Simulation summary

DFT (PBEsol) gives LiBeSb (space group P6_3mc, hexagonal) a unit cell volume of 98.74 Å³ and a number of formula units Z of 2.
r2SCAN meta-GGA gives Pd4Cu3As (space group I4/mmm) a volume of the unit cell of 218.6 Å³ and a number of atoms in the cell of 16.
r2SCAN meta-GGA predicts that Li4Np3VSe8 (space group R-3m, rhombohedral) has a unit-cell volume (hexagonal axes, 48 atoms) of 1104 Å³ and a volume per atom of 23.01 Å³.
HSEsol predicts that LiBaSb (space group P6_3/mmc, hexagonal) has a unit cell volume (6 atoms) of 185.5 Å³.